First-principles data

We ran DFT (r2SCAN) on FrRuF6 (space group R-3m) (remark: other calculations of this phase find no net moment) and found that its total magnetic moment per formula unit is 3.00 μB.
We ran optB86b-vdW on NbMoN (space group P4/nmm) and found that its total spin moment is 0.00 μB/formula unit.
When LaPrNi8Ru2 (space group Pmmm) is calculated with DFT (r2SCAN) (remark: 4f moments left out), the total magnetic moment per formula unit is 6.28 μB.
When InGaCuO4 (space group R3m) is calculated with PW91, the total magnetization per formula unit is 1.01 Bohr magnetons.
When Ag2ZnSiSe3S (space group Cm) is calculated with HSE06+D3, the magnetic moment per formula unit is 0.00 μB.
When Li2NiSi (space group P6_3/mmc) is calculated with DFT (PBEsol), the magnetic moment is 0.00 μB per formula unit.
We ran DFT (r2SCAN) on BeB2 (space group P6/mmm) and found that its total spin moment is 0.00 μB/formula unit.
We ran DFT (r2SCAN) on Ra2Mn2O5 (space group I4/mmm) and found that its net moment per formula unit is 0.00 μB.
We ran B3LYP on Cd11Pt(CN2)12 (space group C2/m) (remark: the magnetic order is undecided) and found that its total magnetic moment is 2.00 μB per formula unit.
When MgYCr3O8 (space group Cm) is calculated with DFT (r2SCAN) (remark: another spin order may be lower), the net magnetic moment is 6.99 μB/formula unit.
We ran r²SCAN+U on K2MgV2O7 (space group P4_2/mnm) and found that its total magnetization is 0.00 μB per formula unit.
We ran DFT (PBE) on Pd6Ga2Si (space group P-62m) and found that its total magnetic moment is 0.00 μB per formula unit.